DFT results

Ba2SrFeO6 (space group Fm-3m); MS-PBEl; volume of the conventional unit cell (40 atoms) 613.3 Å³; volume per atom 15.33 Å³